r²SCAN+rVV10 run on PdPt3Sn4S4 in P-1 finished: unit cell volume = 471.1 Å³, number of atoms in the cell = 24, volume per atom = 19.63 Å³
rev-vdW-DF2 run on trigonal In4Se3S in P3m1 finished: unit cell volume (8 atoms) = 233.7 Å³
PET-MAD-S 1.6 (machine-learned potential) run on monoclinic Si3CGe2 in Cm finished: unit cell volume (Z = 4) = 408.9 Å³
r2SCAN meta-GGA run on tetragonal NaAgF4 in I4/mcm finished: unit cell volume (24 atoms) = 316.1 Å³
r2SCAN meta-GGA run on Al2PSb in P4/mmm finished: unit cell volume (4 atoms) = 80.20 Å³, volume per atom = 20.05 Å³
EAM (force field) run on orthorhombic MgZr3 in Pmmn finished: unit cell volume = 179.8 Å³, number of formula units Z = 2
PET-OMat-S (machine-learned potential) run on D022 tantalum trialuminide finished: unit cell volume = 128.0 Å³, number of atoms in the cell = 8
r²SCAN+rVV10 run on rhombohedral RbTlAg2Cl6 in R3 finished: unit cell volume (hexagonal axes) = 800.1 Å³, number of atoms in the cell = 30
rigid-ion Morse (force field) run on spinel CoFe2O4 in Fd-3m finished: unit cell volume (56 atoms) = 577.2 Å³, volume per atom = 10.31 Å³
PET-OMat-S (machine-learned potential) run on CdCoSeTe in Cm finished: unit cell volume = 224.4 Å³, number of atoms in the cell = 8
r2SCAN meta-GGA run on rhombohedral Sc4TaRu5 in R-3m finished: unit cell volume (hexagonal axes, 30 atoms) = 483.3 Å³
r2SCAN meta-GGA run on hexagonal Ta2MoFe6 in P-6m2 finished: unit cell volume (Z = 4) = 480.6 Å³
DFT (PBE) run on tetragonal HfNbC2 in P4/mmm finished: unit cell volume = 47.39 Å³, number of formula units Z = 1
PET-OMat-S (machine-learned potential) run on hexagonal IrGe2 in P6/mmm finished: unit cell volume = 49.29 Å³, number of atoms in the cell = 3
r2SCAN meta-GGA run on Mg2RhSi3 in P63/mmc finished: unit cell volume (24 atoms) = 384.5 Å³
r²SCANh run on monoclinic SrPbCu4O4 in P21/c finished: unit cell volume = 615.2 Å³, number of formula units Z = 4
HSE06 hybrid DFT run on orthorhombic Sr4SiGeO8 in F222 finished: unit cell volume = 877.7 Å³, number of formula units Z = 4
DFT (PBEsol) run on TlInB2O6 in R-3 finished: unit cell volume (hexagonal axes) = 329.9 Å³, number of formula units Z = 3
r²SCAN0 run on A15 trimolybdenum silicide in Pm-3n finished: unit cell volume (8 atoms) = 113.7 Å³
rigid-ion Morse (force field) run on Ba2SrO3 in P-3m1 finished: unit cell volume = 116.7 Å³, number of formula units Z = 1, volume per atom = 19.45 Å³
r²SCAN+rVV10 run on cubic Pt3Al finished: unit cell volume = 58.36 Å³, number of atoms in the cell = 4, volume per atom = 14.59 Å³
r²SCAN+rVV10 run on C22H20F12HgN4P2 in P-1 finished: unit cell volume = 586.2 Å³, number of formula units Z = 1, volume per atom = 9.610 Å³
HSE06 hybrid DFT run on hexagonal La2PdCuGe2 in P-6m2 finished: unit cell volume = 136.5 Å³, number of formula units Z = 1
mBEEF run on hexagonal indium monoarsenide in P-6m2 finished: unit cell volume (Z = 1) = 43.51 Å³